Simulation summary

- Fm-3m magnesium oxide (100)/Pm-3m barium zirconate (100): r2SCAN+rVV10 work of separation 2.09 J/m², shortest distance across 2.18 Å, interface dipole 0.140 eV
- R-3m bismuth(01-12)/Cmcm zirconium disilicide (010): r2SCAN+rVV10 work of separation 1.77 J/m², shortest distance across 2.81 Å, contact potential -0.15 eV
- Cmc21 strontium bismuth tantalate (100)/Cmcm Sr3Sn2O7(100): r2SCAN+rVV10 work of separation 1.73 J/m², shortest distance across 2.33 Å, interface dipole 3.51 eV
- Cmcm vanadium monoboride (010)/P4mm barium titanate (100): r2SCAN+rVV10 (remark: this method failed a lab check: work of separation) work of separation 3.30 J/m²